Computed values

Compound; Space group; Functional; Result
wurtzite GaN; P63mc; PET-MAD-S 1.6+D3(BJ) (machine-learned potential); "cell volume (4 atoms) 45.07 Å³; volume per atom 11.27 Å³"
In2LuAlS6; R3; DFT-HSE06; "unit cell volume (hexagonal axes) 637.1 Å³; number of formula units Z 3"
Cd2SnPbBi4; I-4; MS-B86bl; cell volume V (Z = 2) 627.6 Å³
B2 RuAl; -; DFT-PBE; "unit cell volume 27.11 Å³; number of atoms in the cell 2"
La3Pd2Ge4; C2/m; DFT-PBEsol; "unit cell volume 403.9 Å³; number of atoms in the cell 18; volume per atom 22.44 Å³"
In2GeTe6; C2/c; DFT-r2SCAN; "conventional cell volume 1467 Å³; number of atoms in the cell 36; volume per atom 40.76 Å³"
breithauptite (NiSb); P63/mmc; DFT (LDA); unit cell volume (4 atoms) 66.26 Å³
Ti2TaSn; P42/mmc; DFT-PBE; cell volume V (8 atoms) 146.7 Å³